FeTe3O7Cl (space group P21/c) was studied in r2SCAN+U+rVV10 shifted to the HSE06 gap, where its energy at which direct absorption first reaches 1 per micrometre equals 3.40 eV, its theoretical onset–gap separation (E_onset − E_gap) equals 0.04 eV, its energy at which direct absorption first reaches 10 per micrometre equals 3.92 eV, its direct optical absorption coefficient α at λ = 589 nm equals 0.00 per μm and its limiting efficiency of a 0.5-micrometre-thick solar cell based on the direct absorption spectrum equals 1.7 %.
Hf3Mn2Co7 (space group R-3m) was studied in r2SCAN + SOC, where its Mn orbital moment for magnetization along the c axis equals 0.003 Bohr magnetons.
Within r²SCAN, Co2TiIn (space group P4/mmm) is found to have an elastic shear modulus of 84.7 GPa, a modulus of elasticity of 211 GPa, a Poisson coefficient of 0.25, a density of 8.18 g/cm3, a bulk modulus −V(∂P/∂V) of 138 GPa and a universal anisotropy index A^U of 0.11.
C14H14B2CuN2O8S4 (space group P-1) was studied in r2SCAN+rVV10, where its average Bader charge of S equals -0.18 e.
TmMn12 (space group I-4m2) was studied in r²SCAN, where its average Bader charge of Tm equals 1.56 e and its average Bader charge of Mn equals -0.13 e.
HfCo2Cu (space group P4/mmm) was studied in HSE, where its electronic density of states near the Fermi level (within about 0.2 eV) equals 0.203 states/eV per atom, its spin polarization near EF equals -18.74 % and its largest local spin magnetic moment μ_spin equals 1.093 Bohr magnetons.
Within r2SCAN+rVV10, P63mc MgTe(11-20) on P4mm PbTiO3(100) is found to have a work of separation W_sep of 0.809 J m⁻², a minimum atom–atom distance between film and substrate of 2.06 Å and an interface dipole barrier of 1.83 eV.
Within HSE, Y4GaAu3 (space group Cm) is found to have an E_form of -0.86 eV atom⁻¹.
Within r²SCAN, Ca8GaGe2 (space group C2/m) is found to have a C11 of 35.5 GPa, a C12 of 22.0 GPa, a C13 of 20.5 GPa, a C22 of 60.5 GPa, a C23 of 20.0 GPa and a C33 of 44.2 GPa.
Within r2SCAN+rVV10, Mg2HgTe3 (space group Cc) is found to have a one-dimensional rms displacement of Mg atoms at 298 K of 0.152 Å, a one-dimensional rms displacement of Hg atoms at 298 K of 0.187 Å and a one-dimensional rms displacement of Te atoms at 298 K of 0.141 Å.
In vacancy in CdIn4As4Se (space group R3m) (site 3a at 0 0 0.6, in the growth that favours it most) was studied in r2SCAN+rVV10 with HSE06 band edges (remark: further charges may be stable), where its formation energy in the -2 charge state with the Fermi level at the valence band maximum equals 2.95 eV and its formation energy in the -3 charge state with the Fermi level at the valence band maximum equals 3.62 eV.
Within HSE, InTaO4 (space group Pnc2) is found to have a theoretical band gap of 5.09 eV.
Within r2SCAN+rVV10 with HSE06 band edges, MnO2 (110) deposited on AlAs (110) is found to have an Ev(MnO2) - Ev(AlAs) of -0.644 eV and an Ec(MnO2) - Ec(AlAs) of -0.849 eV.
Within r2SCAN+D4, LiCa2AgI6 (space group R3) (remark: doubtful) is found to have a direction-averaged hole mass mh (harmonic mean) of 4.327 m_0.
Within GGA-PBEsol, Hf4AlSiC2 (space group P-6m2) is found to have a c33 of 283.6 GPa, a c44 of 123.8 GPa, an isotropic Poisson ratio (VRH) of 0.210, a longitudinal wave speed cL in a polycrystal of 5.397 km s⁻¹, a transverse acoustic velocity vT in polycrystalline form of 3.270 km s⁻¹ and an elastic-constant Debye temperature TD of 429.7 K.
Th2Ga2Te (space group R-3m) was studied in r2SCAN+rVV10, where its ε′(633 nm) equals 1.6 and its dielectric loss factor ε″ at 633 nm wavelength equals 15.
Cu2InGaS4 (space group I-4) was studied in PET-OMat-S (machine-learned potential), where its wavenumber of the lowest-lying optical phonon at the Brillouin zone centre (negative if imaginary) equals 68.70 cm-1.
Within r2SCAN+rVV10, the bcc W (110)/rhombohedral MoS2 (0001) interface is found to have a minimum atom–atom distance between film and substrate of 2.38 Å and an interface dipole barrier of -0.11 eV.
Within r²SCAN, U2Co3Ge (space group P63/mmc) is found to have a density of 13.8 g/cm3.
tetragonal PdO was studied in r²SCAN, where its reflectivity at 450 nm equals 41 %, its reflectivity at 550 nm equals 40 %, its reflectivity at 633 nm equals 36 % and its reflectivity at 650 nm equals 39 %.
Within r²SCAN, Pb2HfO4 (space group I4/mmm) is found to have a theoretical band gap of 2.40 eV.
CuRhS2 (space group P21/m) was studied in r²SCAN, where its C44 equals 10.4 GPa, its C55 equals 11.0 GPa, its C66 equals 44.7 GPa, its C15 equals 1.1 GPa, its C25 equals -1.5 GPa and its C35 equals -1.0 GPa.
C4H6MnN6O3 (space group P2_1/c) was studied in r2SCAN+rVV10, where its CBM effective mass equals 4.80 m_0.
V12FeCo3 (space group Pmmm) was studied in r²SCAN, where its maximum sphere-projected spin moment equals 1.41 Bohr magnetons.